First-principles data

- La2ZnIn3 (Cm): r2SCAN plasma frequency 2.35 eV, rms Fermi velocity 4.14 ×10⁵ m/s, resistivity times mean free path 39.9 ×10⁻¹⁶ Ω m², lowest plasma frequency 2.27 eV, highest plasma frequency 2.42 eV, resistivity times mean free path along best axis 35.2 ×10⁻¹⁶ Ω m²
- VPtGe (P2_1/m, monoclinic): r2SCAN elastic constant (C46) 9.7 GPa
- NiB2 (P6/mmm): r2SCAN volume 7.9 Å³ per atom
- Nb4Mn (I4/m, tetragonal): WC calculated band gap 0.00 eV
- Ir2ZnB (Cmcm): r2SCAN mean Bader basin volume (Ir) 16.3 Å³, mean Bader basin volume (Zn) 10.1 Å³, mean Bader basin volume (B) 5.9 Å³
- Na3DyBr6 (R3, rhombohedral): HSE06 (remark: 4f levels left out) calculated band gap 5.74 eV
- TlBiP2S6 (P2_1, monoclinic): r2SCAN shifted to the HSE06 gap refractive index at long wavelengths 2.65, electronic permittivity 7.01, refractive index at 589 nm 2.88, birefringence at long wavelengths 0.124, birefringence at 589 nm 0.140, onset of direct absorption at 1 per μm 2.83 eV
- CsBiO3 (R-3): r2SCAN volume 20.2 Å³ per atom
- NiCr3(PO4)4 (Pm, monoclinic): r2SCAN+U electron mass (along b) 2.8 m_e, electron mass (along [101]) 14 m_e
- GST-124 (R3m, rhombohedral), T = 300 K: r2SCAN+rVV10 median speed (heat carriers along the best direction) 1.1 km/s, median lifetime (heat carriers along the best direction) 7.2 ps
- BaMg(CO3)2 (R-3c), holes: r2SCAN + spin-orbit coupling Seebeck coefficient at 300 K (doping 1e+18 per cm³) 629 μV/K, Seebeck coefficient at 300 K (doping 1e+19 per cm³) 431 μV/K, Seebeck coefficient at 300 K (doping 1e+20 per cm³) 239 μV/K, Seebeck coefficient at 300 K (doping 1e+21 per cm³) 84 μV/K
- SrLaMgNbO6 (I-4): r2SCAN energy above hull 1 meV/atom, cohesive energy 6.41 eV/atom, density 5.79 g/cm³
- hexagonal ZrTe(10-10)/cubic ZnAl2O4(110) stack: r2SCAN+rVV10 (remark: this method failed a lab check: work of separation) work of separation 0.736 J/m²
- Ta3SeBr7 (P3m1, trigonal): r2SCAN+rVV10 calculated least direct gap 0.95 eV, calculated band gap with spin-orbit coupling 0.96 eV
- glassy B0.74N0.26 (ρ = 2.911 g/cm³): r2SCAN+rVV10 (remark: a learned potential made the glass) electronic dielectric constant 14.7, static dielectric constant 24.2
- LaRh12B6 (R-3m, rhombohedral): r2SCAN plasma frequency 3.16 eV, rms Fermi velocity 2.61 ×10⁵ m/s, resistivity times mean free path 14.0 ×10⁻¹⁶ Ω m², lowest plasma frequency 3.04 eV, highest plasma frequency 3.40 eV, resistivity times mean free path along best axis 13.9 ×10⁻¹⁶ Ω m²
- Hf4ZnGa3 (Pmm2, orthorhombic): r2SCAN unscreened plasma energy of free electrons 4.13 eV, least unscreened plasma energy over polarisations 3.01 eV, lowest plasmon 15.39 eV, plasmonic quality −ε1/ε2 at 633 nm 0.22, sunlight absorbed by an opaque piece 47 %, daylight through a 10 nm film 41 %
- hexagonal NiSb(0001)/W(111) [Im-3m] stack: r2SCAN+rVV10 shortest distance across 2.37 Å, contact potential 0.23 eV
- Lu2Cl3I3 (P-6, hexagonal): PBEsol lowest optical phonon at the zone centre (negative if imaginary) 26.03 cm⁻¹, mean electronic relative permittivity 4.331, long-wavelength refractive index (mean over directions) 2.081
- Ni2Mn3Nb(PO4)6 (P1, triclinic): r2SCAN+U mean Bader charge (Ni) 1.46 e, mean Bader charge (Mn) 1.98 e, mean Bader charge (Nb) 2.98 e, mean Bader charge (P) 3.90 e, mean Bader charge (O) -1.47 e
- Ba6TeSe3S2 (C2/m, monoclinic): r2SCAN+rVV10 mean electron effective mass 0.42 electron masses
- AgCu2Cl6 (P-1): r2SCAN+U+rVV10 formation energy -0.65 eV per atom
- Sc3Zr2TiN6 (C2/m, monoclinic): r2SCAN formation energy -2.07 eV per atom
- AuSbO3 (C2/m, monoclinic): r2SCAN calculated band gap with spin-orbit coupling 0.00 eV